With r2SCAN, we obtain for Eu2Ti2O5 [P4/mmm] a V/N of 12.7 Å³ per atom.
With r²SCAN+U, we obtain for tetragonal Fe2LaBa2O7 [I4/mmm, No. 139] a reflectivity for light of wavelength 450 nm of 18 %, a reflectivity for light of wavelength 550 nm of 14 %, a reflectivity for light of wavelength 633 nm of 13 % and a reflectivity for light of wavelength 650 nm of 12 %.